Calculated properties

Rb4La3BiS8 in R-3m, rhombohedral by r²SCAN+rVV10 => m_h* (ab plane) 1.3 m0, effective mass of holes in the c direction 13 m0
yavapaiite-type BaZr(PO4)2 by r²SCAN => hole effective mass along b 1.8 m0, hole mass 29° off the c-axis 2.9 m0
Ca2HgF6 in Immm, orthorhombic by r²SCAN => effective hole mass parallel to a 2.1 m0, hole effective mass along b 3.5 m0
RbMnPO4 in P21 by r²SCAN+U => hole effective mass along b 1.6 m0
Cs3Nd2ErSe6 in C2/m, monoclinic by r²SCAN+rVV10 => effective hole mass parallel to a 0.58 m0, hole effective mass along b 0.59 m0, effective mass of holes along c* 3.8 m0
Cs5GeP3 in Pnma, orthorhombic by r²SCAN+rVV10 => hole effective mass along b 1.9 m0, effective hole mass parallel to a 3.6 m0, effective mass of holes in the c direction 7.4 m0
Er2(SeO3)3 (erbium selenite) in P-1, triclinic by r²SCAN => hole mass 16° off [1−10] 1.9 m0, effective hole mass along a direction 22° from the a axis 5.2 m0, hole mass 13° off the c-axis 7.7 m0
Rb4GeSiSe6 in Cm, monoclinic by r²SCAN+rVV10 => hole effective mass along b 1.6 m0, valence-band hole effective mass at an angle of 2° to the reciprocal axis c* 2.0 m0, effective hole mass along a direction 2° from the a axis 4.4 m0
Rb3Li2RhF9 in P-3m1, trigonal by r²SCAN => m_h* (ab plane) 20 m0
Ag4SCl2 in P21/m, monoclinic by r²SCAN+rVV10 => hole effective mass along b 0.84 m0, effective hole mass parallel to a 2.0 m0, effective mass of holes along c* 14 m0
Cs3Ge2BO7 in C2/c, monoclinic by r²SCAN => hole mass 2° off the c-axis 7.0 m0, hole effective mass at 2° from the normal to the bc plane 13 m0
LiPdCl4 in P-1, triclinic by r²SCAN+rVV10 => hole effective mass at 6° from the normal to the bc plane 4.9 m0, hole mass 17° off [01−1] 13 m0, hole mass 19° off [011] 44 m0